Calculated properties

With HSE, we obtain for Ba1 N2 Zr1 (P4/nmm) (remark: without LO-TO splitting) an ω_max(Γ) of 729 cm^-1.